First-principles data

At the DFT-PBEsol level, Cs₂KMoBr₃Cl₃ in Fmm2, no. 42 (remark: another spin order may be lower) shows a magnetic moment per formula unit of 3.0 μB.

According to r2SCAN+D4, LiPt₄Te₄ in R3̄m, no. 166 has a net magnetic moment of 0.00 μB per formula unit.

According to DFT-r2SCAN, Li₂Lu₂Y₄N₇ in R3m, no. 160 (remark: the magnetic order is undecided) has a magnetic moment per formula unit of 0.43 μB.

According to r2SCANh, SrAcCuH₆ in P3m1, no. 156 has a net magnetic moment per f.u. of 0.00 μB.

At the r2SCAN+rVV10 level, tin disulfide in P6₃/mmc, no. 194 shows a net moment per formula unit of 0.00 μB.

At the r2SCAN+U level, Zn3CoFe8O16 in P-4m2 shows a magnetic moment of 0.00 μB/formula unit.

According to OFR2, Sc₄FeCo in P4/mmm, no. 123 has a magnetic moment per formula unit of 0.80 μB.

According to r2SCAN+rVV10, Rb4NaCe3Te8 in R-3m has a net magnetic moment per f.u. of 0.00 μB.

According to r2SCAN+U, Li₅CuFeCl₈ in Immm, no. 71 has a total spin moment per formula unit of 0.00 μB.

According to DFT-PBEsol, perovskite potassium zinc fluoride in Pm3̄m, no. 221 has a magnetic moment of 0.00 μB/formula unit.

According to DFT-r2SCAN, Zr9O2N4 in P-3c1 has a net magnetic moment of 0.00 μB per formula unit.

At the DFT-r2SCAN level, Ti₆Zn₅Ga in Cmmm, no. 65 shows a magnetic moment of 0.09 μB/formula unit.